## Hf2WAu (Cmmm)
HISS results
average volume per atom: 18.9 A^3/atom

## Ba-Rh-In compound BaRh2In (R-3m)
r2SCAN results
formation energy from the elements: -0.40 eV atom⁻¹

## ordered Mg0.5Zn0.5Te (P3m1), mobile electrons
r²SCAN + SOC results
absolute Seebeck coefficient S(T = 900 K) at doping level N = 1e+18 cm⁻³: -407 μV/K
absolute Seebeck coefficient S(T = 900 K) at doping level N = 1e+19 cm⁻³: -220 μV/K
absolute Seebeck coefficient S(T = 900 K) at doping level N = 1e+20 cm⁻³: -102 μV/K

## ReB2-type tungsten diboride (P6_3/mmc)
r2SCAN results
unscreened Drude plasma frequency ħω_p: 3.49 eV
lowest bare plasma energy over all polarisations: 2.92 eV
solar energy absorption of an opaque layer: 49 %
daylight transmittance of a 10 nm film: 18 %
width of the energy range where the principal components of Re ε differ in sign: 0.00 eV
absorptive part ε_2 of the interband dielectric function averaged from 800 to 2500 nm: 24

## LaVOS2 (C2/m)
r2SCAN results
distance to the convex hull: 3 meV/atom
cohesive energy per atom: 5.84 eV atom⁻¹
ρ: 5.09 g/cm3

## CaAl2Si2-type BaMg2As2, aluminum at the magnesium position (Al_Mg), at the chemical potential limit most favorable to the defect
r²SCAN+rVV10 with HSE06 band edges results
defect formation energy of the +1 charge state for E_F at the valence band edge: -0.98 eV
defect formation energy of the 0 charge state for E_F at the valence band edge: 0.67 eV

## potassium lithium cerium sulfide K3LiCe3S8 (R-3m)
r²SCAN+rVV10 results
distance to the convex hull: 83 meV/atom
cohesive energy per atom: 4.61 eV atom⁻¹
ρ: 3.24 g/cm3

## hexagonal La(OH)3 (P63/m)
r2SCAN results
mean Bader charge on lanthanum atoms: 2.26 e
mean Bader charge on oxygen atoms: -1.30 e
mean Bader charge on hydrogen atoms: 0.54 e

## La2ZnCrO6 (P-1)
r²SCAN+U results
stiffness coefficient c24: -28.3 GPa
stiffness coefficient c25: 11.1 GPa
stiffness coefficient c26: 11.7 GPa
stiffness coefficient c34: -2.7 GPa
stiffness coefficient c35: -7.0 GPa
stiffness coefficient c36: 10.0 GPa

## O-Ge glass (33.3 at.% Ge, balance O), lithium in an interstitial position (Li_i), site average
HSE06 results
remark: this method missed its lab check; a learned potential made the glass
vertical trap level above the valence band edge for q = 0 → +1: 2.66 eV
vertical trap depth below the conduction band edge for q = 0 → +1: 2.57 eV

## NaLuS2 (R-3m), (10-11) surface, ending in half a plane of Na over S
r2SCAN results
calculated E_gap at the surface: 2.68 eV

## wurtzite-derived Mg2PN3, hole carriers
HSE06 + SOC results
absolute Seebeck coefficient S(T = 300 K) at doping level N = 1e+18 cm⁻³: 596 μV/K
absolute Seebeck coefficient S(T = 300 K) at doping level N = 1e+19 cm⁻³: 399 μV/K
absolute Seebeck coefficient S(T = 300 K) at doping level N = 1e+20 cm⁻³: 209 μV/K
absolute Seebeck coefficient S(T = 300 K) at doping level N = 1e+21 cm⁻³: 68 μV/K

## nickel platinum rhodium oxide NiPtRhO6 (P-31c)
r²SCAN+U results
unsigned on-site spin magnetic moment (Ni, w/ SOC): 1.61 Bohr magnetons
unsigned on-site spin magnetic moment (Pt, w/ SOC): 0.22 Bohr magnetons
unsigned on-site spin magnetic moment (Rh, w/ SOC): 0.73 Bohr magnetons
unsigned on-site spin magnetic moment (O, w/ SOC): 0.22 Bohr magnetons
total spin magnetization with SOC: 0.91 μB per formula unit

## HfPd2Al (P63/mmc)
r2SCAN results
formation energy from the elements: -0.86 eV atom⁻¹

## RhNb4S8 (P63/mmc)
r2SCAN results
interband part of Im ε(ω) at a photon energy of 3 eV: 12
interband part of Im ε(ω) at a photon energy of 5 eV: 12

## AgCu2PS4 (Pmn21), Ag vacancy, in the growth that favours it most
r²SCAN with HSE06 band edges results
defect formation energy of the 0 charge state for E_F at the valence band edge: 0.50 eV
defect formation energy of the -1 charge state for E_F at the valence band edge: 0.61 eV

## strontium tantalum nitride Sr5TaN5 (Pbcm)
r2SCAN results
modulus of rigidity (G): 37.8 GPa
Young's modulus of elasticity: 98.0 GPa
Poisson's ratio: 0.30
ρ: 5.44 g/cm3
K: 79.7 GPa
universal anisotropy index A^U: 0.34

## Mg5Ga (Cmmm)
r2SCAN results
Ga 4s partial density of states at the Fermi level per eV per Ga atom: 0.057
Ga 4p partial density of states at the Fermi level per eV per Ga atom: 0.58

## GaSbO3 (R-3)
r²SCAN+rVV10 results
modulus of rigidity (G): 29.1 GPa
Young's modulus of elasticity: 71.9 GPa
Poisson's ratio: 0.24
ρ: 5.43 g/cm3
K: 24.3 GPa
universal anisotropy index A^U: 7.4

## magnesium orthostannate (Mg2SnO4) (Pnma)
HSE06 results
calculated E_g^dir: 3.63 eV
calculated band gap including spin-orbit coupling: 3.63 eV

## CsPbVSe4 (Pnma)
r²SCAN+rVV10 results
formation energy from the elements: -0.94 eV atom⁻¹

## lithium strontium chromium oxide Li2SrCrO4 (I-42m)
PBEsol results
formation energy from the elements: -2.27 eV atom⁻¹

## thallium manganese scandium telluride Tl3Mn2ScTe6 (C2/m)
r²SCAN+rVV10 results
DOS at the Fermi level (SOC included): 0.39 per eV per atom

## Mg8AuGa2 (C2/m)
r2SCAN results
minimum Mg–Au interatomic distance: 2.75 angstrom
minimum Mg–Ga interatomic distance: 2.78 angstrom